We ran SevenNet-l3i5 (machine-learned potential) on trigonal Cu4Ag3Sn3 (space group P3m1) (biaxial ε∥ = -1.5%, (0001) plane) and found that its energy difference ΔE with respect to the unstrained lattice is 2.627 meV atom⁻¹ and its mean in-plane stress (negative in compression) is -1.454 GPa.

When CaCdZn2S4 (space group Amm2) (-0.75% uniaxial strain along [100]) is calculated with GGA-PBEsol, the energy difference ΔE with respect to the unstrained lattice is 0.249 meV atom⁻¹ and the σ (uniaxial, tension positive) is -0.464 GPa.